DFT results

| Crystal | Symmetry | Method | ω_p [eV] | Root-mean-square Fermi velocity [×10⁵ m/s] | Interconnect figure of merit ρλ [×10⁻¹⁶ Ω m²] | Minimum plasma frequency [eV] | Highest plasma frequency ω_p in any direction [eV] | Resistivity scaling figure of merit ρλ for the best axis [×10⁻¹⁶ Ω m²] |
|---|---|---|---|---|---|---|---|---|
| HfCuB | Cmcm | r2SCAN meta-GGA | 4.01 | 5.70 | 18.7 | 1.95 | 4.77 | 13.3 |